## rock-salt LaSe in Fm$\bar{3}$m
PBEsol results
unit cell volume (8 atoms): 218.1 Å³

## rhombohedral Bi$_2$CaTe$_4$ in R$\bar{3}$m
HSE06 results
unit cell volume (hexagonal axes, 21 atoms): 754.7 Å³
volume per atom: 35.94 Å³

## rutile HfO$_2$
PBEsol results
unit cell volume (6 atoms): 73.46 Å³

## CsK2BiI6 in R3
r2SCAN+rVV10 results
unit-cell volume (hexagonal axes, 30 atoms): 1486 Å³

## tetragonal AlCGaLaMn$_2$ in P4mm
HSE06 results
remark: doubtful
unit cell volume: 100.6 Å³
number of formula units Z: 1
volume per atom: 16.77 Å³

## Fe5AsN4 in I-4
r2SCAN+rVV10 results
cell volume: 238.0 Å³
number of formula units Z: 2

## tetragonal Cd$_2$MgS$_4$Zn in I$\bar{4}$
PBEsol results
unit-cell volume: 363.2 Å³
number of formula units Z: 2

## orthorhombic O$_5$Ta$_2$ in Pbam
r2SCAN results
unit cell volume (14 atoms): 242.2 Å³
volume per atom: 17.30 Å³

## tetragonal Cu$_3$IrMg$_4$ in P4/mmm
LDA results
unit cell volume (Z = 1): 115.4 Å³
volume per atom: 14.43 Å³

## cubic AsRhTi in F$\bar{4}$3m
LDA results
conventional cell volume: 193.9 Å³
number of formula units Z: 4

## orthorhombic BiIn$_2$IrO$_8$ in Cmmm
r2SCAN results
unit cell volume: 306.4 Å³
number of atoms in the cell: 24

## tetragonal AsCu$_2$Mn$_2$Pb in P4mm
PBEsol results
cell volume V (6 atoms): 95.66 Å³